Calculated properties

Crystal & Symmetry & Theory & Volume of the conventional unit cell [Å³] & Number of formula units Z \\
\hline
orthorhombic V$_2$TiC$_3$ & #71 & PET-MAD-S 1.6 (machine-learned potential) & 111.7 & 2 \\